{"formula": "cubic pyrochlore Cd2Nb2O7", "xc": "a fit to the RPA's screening (on r2SCAN's bands)", "range-separation parameter of the model dielectric function [Å⁻¹]": 1.38}
{"formula": "Ag2SiP2", "sg": "I-42d, tetragonal", "xc": "a fit to the RPA's screening (on r2SCAN's bands)", "range-separation parameter of the model dielectric function [Å⁻¹]": 1.32}
{"formula": "MgZrN2", "sg": "P3m1, trigonal", "xc": "a fit to the RPA's screening (on r2SCAN's bands)", "range-separation parameter of the model dielectric function [Å⁻¹]": 1.37}
{"formula": "ScAlCO", "sg": "R-3m, rhombohedral", "xc": "a fit to the RPA's screening (on r2SCAN's bands)", "range-separation parameter of the model dielectric function [Å⁻¹]": 1.38}